First-principles data

mBEEF gives LiYRhSb [F-43m] a unit-cell volume (Z = 4) of 284.9 Å³ and a volume per atom of 17.81 Å³.
r2SCAN+rVV10 gives Sr4P3 [I-43d] a unit-cell volume of 782.9 Å³ and a number of formula units Z of 4.
rVV10 gives Ge₂Bi₂Se₅ [R3m] a unit-cell volume (hexagonal axes, Z = 3) of 757.5 Å³.
DFT (r2SCAN) gives Heusler Ni₂NbSn a unit-cell volume (Z = 4) of 232.5 Å³ and a volume per atom of 14.53 Å³.
HSEsol predicts that RbScCl₃ [P6₃/mmc] has a unit-cell volume (20 atoms) of 528.8 Å³.
DFT (r2SCAN) predicts that LiNbO3-type MgTiO₃ [R3c] has a unit-cell volume (hexagonal axes, Z = 6) of 304.8 Å³.
SCAN predicts that Ti₂PtNiCu₂Al₂ [P-4m2] has a unit-cell volume of 106.6 Å³ and a number of atoms in the cell of 8.
SevenNet-l3i5 (machine-learned potential) gives Re₃Fe₂Co₃ [Pm] a unit-cell volume of 99.72 Å³ and a number of atoms in the cell of 8.
DFT (r2SCAN) gives Rb₂LiPO₄ [Cmc2₁] a unit-cell volume (Z = 4) of 499.2 Å³.
AM05 predicts that SrMgS₂ [P4/mmm] has a unit-cell volume of 91.60 Å³, a number of atoms in the cell of 4 and a volume per atom of 22.90 Å³.
DFT (r2SCAN) gives CeCrN₂ [Pnma] a unit-cell volume of 195.0 Å³, a number of formula units Z of 4 and a volume per atom of 12.19 Å³.
DFT (PBEsol) predicts that ZnP₂ [R3m] has a unit-cell volume (hexagonal axes, Z = 3) of 138.7 Å³ and a volume per atom of 15.42 Å³.
PET-OMat-S (machine-learned potential) predicts that Sc₃AlN [Pm-3m] has a unit-cell volume (5 atoms) of 86.27 Å³.
DFT (r2SCAN) gives NaCa₄B₃N₆ [Im-3m] a unit-cell volume of 376.3 Å³ and a number of formula units Z of 2.
PET-OMat-S (machine-learned potential) predicts that La₂YAg₆Al₆ [Fmmm] has a unit-cell volume of 1278 Å³ and a number of atoms in the cell of 60.
DFT (r2SCAN) predicts that Y₂Co₃Al₉ [Cmcm] has a unit-cell volume (56 atoms) of 868.6 Å³.
DFT (LDA) predicts that Bi₂STe₂ [P2/m] has a unit-cell volume (10 atoms) of 300.8 Å³.
PET-MAD-S 1.6 (machine-learned potential) predicts that Ca₂Pt₂Pd₂P₃ [I-4m2] has a unit-cell volume of 321.9 Å³ and a number of atoms in the cell of 18.
r2SCAN+rVV10 predicts that LaYSe₃ [Pnma] has a unit-cell volume (40 atoms) of 1109 Å³.
rev-vdW-DF2 gives FeGeO2 [Cm] a unit-cell volume of 192.0 Å³ and a number of formula units Z of 4.
vdW-DF-cx gives ordered Hf₀.₅Zr₀.₅O₂ [P-4m2] a unit-cell volume (6 atoms) of 66.13 Å³.
DFT (r2SCAN) gives Ti₄CuGa₇Al₄ [Immm] a unit-cell volume of 478.7 Å³ and a number of atoms in the cell of 32.
HSEsol gives ZrIBr [P2₁/m] a unit-cell volume (Z = 2) of 182.8 Å³.
DFT (r2SCAN) gives Zr₂CoH₅ [P4/ncc] a unit-cell volume of 268.2 Å³ and a number of atoms in the cell of 32.